mBEEF run on ZnTa2O6 in C2, (001) plane strained biaxially by -2.4% finished: theoretical min. direct gap = 4.542 eV; vs observed: unstrained ZnTa2O6 (Pbcn): band gap = 4.36 eV
r2SCAN+U+rVV10 run on Ni(NO3)2·6H2O in P-1 finished: maximum sphere-projected spin moment = 1.73 Bohr magnetons
r2SCAN+rVV10 with HSE06 band edges run on BaYCuSe3 in Cmcm, Co_{Cu} center (remark: further charges may be stable) finished: emission bandwidth at 300 K for hole capture by a center of charge 0 = 0.32 eV
r2SCAN+U run on InPuSnCl6 in P42nm finished: total magnetic moment per atom = 0.56 μB per atom
DFT-r2SCAN run on K2NaPdF6 in I4/mmm finished: V/N = 14.9 Å^3/atom
HISS run on ordered Sc0.8In0.2N in Immm finished: theoretical min. direct gap = 2.491 eV
r2SCAN+rVV10 run on C10H10BiBr5N2 in P-1 finished: mean net atomic charge of N from Bader analysis = -1.35 e, mean net atomic charge of H from Bader analysis = 0.22 e, mean net atomic charge of Bi from Bader analysis = 1.52 e, mean net atomic charge of C from Bader analysis = 0.21 e, mean net atomic charge of Br from Bader analysis = -0.62 e
DFT-r2SCAN run on Cu4Al in I4/m finished: E_form = -0.16 eV/atom
DFT-r2SCAN run on La2Pt2Ge in Immm finished: avg. Bader vol. (La) = 21.4 Å^3, avg. Bader vol. (Pt) = 23.9 Å^3, avg. Bader vol. (Ge) = 23.0 Å^3
PBEsol+DMFT at 600 K with a fixed double counting, paramagnetic run on FePd2 in I4/mmm finished: band gap of the paramagnetic state from DMFT = 0.0 eV, max. local √⟨m_z²⟩ (DMFT) = 3.06 Bohr magnetons, largest long-lived local moment along one axis in paramagnetic DMFT = 2.93 Bohr magnetons
vdW-DF2 run on ordered Sn0.25Ge0.75Se0.25Te0.75 in Cm, Al_{Ge} center (site 3 of 3), sublattice concentration 1/18 finished: theoretical energy gap between occupied and unoccupied states = 0.000 eV
DFT-r2SCAN run on TaNbCrMn in P4mm finished: ρ × λ (worst axis) = 11.7 ×10⁻¹⁶ Ω m², current spin polarization = -31 %